TiMo2S5Se [P3m1] by vdW-DF2 => unit cell volume (Z = 1) 188.0 Å³, volume per atom 20.89 Å³
Sr24MoSi7O7N [P1] by r²SCAN+rVV10 => unit cell volume (Z = 1) 1033 Å³